Calculated properties

r²SCAN gives WNb4Ge3 (#140) a Nb 4d PDOS at E_F (states/eV/Nb atom) of 0.82, a W 5d PDOS at E_F (states/eV/W atom) of 0.74, a Ge 4s PDOS at E_F (states/eV/Ge atom) of 0.014 and a Ge 4p PDOS at E_F (states/eV/Ge atom) of 0.13.
r²SCAN+rVV10 predicts that GaPSe3S (P1) (at 600 K) has a lattice contribution to the thermal conductivity along a within one grain of size 100 nm of 1.3 W m-1 K-1, a b-axis κ_ph within one 100 nm crystallite of 1.3 W m-1 K-1 and a phonon thermal conductivity in the c direction inside one 100 nm grain of 1.6 W m-1 K-1.
r²SCAN predicts that Pd4La2As3Te (#115) has an electron occupation of the 4s subshell per arsenic atom of 1.6, an E_F-referenced center of mass of the occupied As 4s partial DOS of -11.48 eV, an electron occupation of the 4p subshell per arsenic atom of 3.6, an E_F-referenced center of mass of the occupied As 4p partial DOS of -3.72 eV, an electron occupation of the 5s subshell per tellurium atom of 1.7 and an E_F-referenced center of mass of the occupied Te 5s partial DOS of -12.52 eV.
r²SCAN gives Ta5Ge3 (#140) a temperature coefficient of resistivity at 300 K of 0.36 % per K, a 77 K resistivity of 5.6 μΩ·cm, a 8 nm wire resistivity at 300 K along the best of three axes of 48 μΩ·cm, a 300 K current-weighted mean free path of conduction electrons of 5.6 nm, a Drude relaxation time at 300 K of 9.2 fs and a carrier thermal conductivity at 300 K according to the Wiedemann–Franz law of 22 W m-1 K-1.